{"formula": "tetragonal Al4Ga3PdSr2", "sg": "P-4m2", "xc": "DFT (r2SCAN)", "distance to the convex hull [meV/atom]": 56, "atomisation energy per atom [eV atom⁻¹]": 3.56, "N(EF) [per eV per atom]": 0.31, "γ_bare [mJ/(mol K²)]": 7.4, "theoretical density [g cm⁻³]": 4.80}
{"formula": "orthorhombic CGeV3", "sg": "Cmcm", "xc": "DFT (r2SCAN)", "distance to the convex hull [meV/atom]": 0.0, "atomisation energy per atom [eV atom⁻¹]": 5.64, "N(EF) [per eV per atom]": 0.55, "γ_bare [mJ/(mol K²)]": 6.50, "theoretical density [g cm⁻³]": 6.63}
{"formula": "orthorhombic AuCuIn2", "sg": "Amm2", "xc": "DFT (r2SCAN)", "distance to the convex hull [meV/atom]": 116, "atomisation energy per atom [eV atom⁻¹]": 3.15, "N(EF) [per eV per atom]": 0.31, "γ_bare [mJ/(mol K²)]": 2.92, "theoretical density [g cm⁻³]": 10.46, "ΔHf (incl. SOC) [eV atom⁻¹]": -0.125}
{"formula": "monoclinic Au6In2Pd", "sg": "C2/m", "xc": "DFT (r2SCAN)", "distance to the convex hull [meV/atom]": 15, "atomisation energy per atom [eV atom⁻¹]": 3.46, "N(EF) [per eV per atom]": 0.28, "γ_bare [mJ/(mol K²)]": 5.94, "theoretical density [g cm⁻³]": 15.61, "ΔHf (incl. SOC) [eV atom⁻¹]": -0.186}
{"formula": "Sc4Ni3Si", "sg": "Pmm2", "xc": "DFT (r2SCAN)", "distance to the convex hull [meV/atom]": 53, "atomisation energy per atom [eV atom⁻¹]": 4.89, "N(EF) [per eV per atom]": 0.89, "γ_bare [mJ/(mol K²)]": 16.80, "theoretical density [g cm⁻³]": 4.72}
{"formula": "monoclinic LaPaTe4", "sg": "P21/m", "xc": "r2SCAN+rVV10", "distance to the convex hull [meV/atom]": 32, "atomisation energy per atom [eV atom⁻¹]": 4.84, "N(EF) [per eV per atom]": 0.23, "γ_bare [mJ/(mol K²)]": 3.24, "theoretical density [g cm⁻³]": 7.54, "ΔHf (incl. SOC) [eV atom⁻¹]": -1.316}
{"formula": "orthorhombic InPSr", "sg": "Pnma", "xc": "r2SCAN+rVV10", "distance to the convex hull [meV/atom]": 20, "atomisation energy per atom [eV atom⁻¹]": 3.62, "N(EF) [per eV per atom]": 0.08, "γ_bare [mJ/(mol K²)]": 0.57, "theoretical density [g cm⁻³]": 4.73}
{"formula": "tetragonal Au3Ge4MgSr2", "sg": "P-4m2", "xc": "DFT (r2SCAN)", "distance to the convex hull [meV/atom]": 40, "atomisation energy per atom [eV atom⁻¹]": 3.65, "N(EF) [per eV per atom]": 0.33, "γ_bare [mJ/(mol K²)]": 7.8, "theoretical density [g cm⁻³]": 8.26, "ΔHf (incl. SOC) [eV atom⁻¹]": -0.559}
{"formula": "rhombohedral O21Ru6Sr7", "sg": "R3", "xc": "DFT (r2SCAN)", "distance to the convex hull [meV/atom]": 4, "atomisation energy per atom [eV atom⁻¹]": 5.31, "N(EF) [per eV per atom]": 0.08, "γ_bare [mJ/(mol K²)]": 6.1, "theoretical density [g cm⁻³]": 6.11}
{"formula": "Ni3Rh2Se8", "sg": "C2/m", "xc": "DFT (r2SCAN)", "distance to the convex hull [meV/atom]": 87, "atomisation energy per atom [eV atom⁻¹]": 3.82, "N(EF) [per eV per atom]": 0.39, "γ_bare [mJ/(mol K²)]": 11.8, "theoretical density [g cm⁻³]": 7.00}
{"formula": "Ba4AgAuI2", "sg": "P2/m", "xc": "r2SCAN+rVV10", "distance to the convex hull [meV/atom]": 10, "atomisation energy per atom [eV atom⁻¹]": 3.40, "N(EF) [per eV per atom]": 0.22, "γ_bare [mJ/(mol K²)]": 4.24, "theoretical density [g cm⁻³]": 5.56, "ΔHf (incl. SOC) [eV atom⁻¹]": -1.047}
{"formula": "orthorhombic RhSn4Y2", "sg": "Amm2", "xc": "DFT (r2SCAN)", "distance to the convex hull [meV/atom]": 64, "atomisation energy per atom [eV atom⁻¹]": 4.47, "N(EF) [per eV per atom]": 0.47, "γ_bare [mJ/(mol K²)]": 7.70, "theoretical density [g cm⁻³]": 7.25, "ΔHf (incl. SOC) [eV atom⁻¹]": -0.650}
{"formula": "orthorhombic Ag5Ca2Zn", "sg": "Cmcm", "xc": "DFT (r2SCAN)", "distance to the convex hull [meV/atom]": 64, "atomisation energy per atom [eV atom⁻¹]": 2.68, "N(EF) [per eV per atom]": 0.36, "γ_bare [mJ/(mol K²)]": 6.80, "theoretical density [g cm⁻³]": 6.48}
{"formula": "tetragonal Ni2RuV", "sg": "P4/mmm", "xc": "DFT (r2SCAN)", "distance to the convex hull [meV/atom]": 4, "atomisation energy per atom [eV atom⁻¹]": 5.28, "N(EF) [per eV per atom]": 0.45, "γ_bare [mJ/(mol K²)]": 4.28, "theoretical density [g cm⁻³]": 9.50}
{"formula": "monoclinic Se5SnY5", "sg": "C2/m", "xc": "r2SCAN+rVV10", "distance to the convex hull [meV/atom]": 11, "atomisation energy per atom [eV atom⁻¹]": 5.45, "N(EF) [per eV per atom]": 0.20, "γ_bare [mJ/(mol K²)]": 5.1, "theoretical density [g cm⁻³]": 5.36, "ΔHf (incl. SOC) [eV atom⁻¹]": -1.932}
{"formula": "TiNi12Ge3", "sg": "P4/mmm", "xc": "DFT (r2SCAN)", "distance to the convex hull [meV/atom]": 2, "atomisation energy per atom [eV atom⁻¹]": 4.81, "N(EF) [per eV per atom]": 0.48, "γ_bare [mJ/(mol K²)]": 18.1, "theoretical density [g cm⁻³]": 9.06}